Calculated properties

When W3Mo (P4/mmm) is calculated with PBEsol, the resistivity–mean free path product in the basal plane is 7.715 10⁻¹⁶ Ω m², the ρ_0λ along c is 7.640 10⁻¹⁶ Ω m², the Hill-averaged Poisson ratio is 0.295, the longitudinal wave speed c_L in a polycrystal is 5.448 km s⁻¹, the aggregate shear-wave velocity V_S is 2.940 km s⁻¹ and the Debye temperature from elastic constants is 391.0 K.